First-principles data

Q: What does PBEsol+DMFT give for the (110) surface of Ni8Cu (I4/mmm) (5.2 Å film)?
A: The Sommerfeld coefficient is 313.74 mJ/(mol K²).

Task: estimate the PBEsol+DMFT result for Co₂In₂Ni (R3m).
Answer: Sommerfeld coefficient 103.65 mJ/(mol K²)

Task: estimate the PBEsol+DMFT result for Co₇Ni₂Rh (P3m1).
Answer: Sommerfeld coefficient 178.3 mJ/(mol K²)

Q: What does PBEsol+DMFT give for Hf2ZrV2Se10 (C2/m)?
A: The Sommerfeld coefficient is 68.59 mJ/(mol K²).

Q: What does PBEsol+DMFT give for BaCo₂Ge (P6₃/mmc)?
A: The Sommerfeld coefficient is 23.656 mJ/(mol K²).

Q: What does PBEsol+DMFT give for Co₂HfSi₂ (I4/mmm)?
A: The Sommerfeld coefficient is 7.450 mJ/(mol K²).

Task: estimate the PBEsol+DMFT result for CuNb₂V (Ama2).
Answer: Sommerfeld coefficient 22.504 mJ/(mol K²)

Q: What does PBEsol+DMFT give for Al₂CuRh (Pmmm) (lattice parameters set to AgCuAl₂ values)?
A: The Sommerfeld coefficient is 3.328 mJ/(mol K²).

Q: What does PBEsol+DMFT give for AsBaRu (P4/nmm) (-2% isotropic strain within the (001) plane)?
A: The Sommerfeld coefficient is 6.078 mJ/(mol K²).

Q: What does PBEsol+DMFT give for Ir₃V₂Zn (P4/mmm)?
A: The Sommerfeld coefficient is 16.500 mJ/(mol K²).

Task: estimate the PBEsol+DMFT result for BC₂V₆ (R3̄) (-0.5% isotropic strain within the (0001) plane).
Answer: Sommerfeld coefficient 22.842 mJ/(mol K²)

Task: estimate the PBEsol+DMFT result for a (101)-oriented Co₂RhSc₃ surface (P4/mmm) (t_film = 5.9 Å).
Answer: Sommerfeld coefficient 18.132 mJ/(mol K²)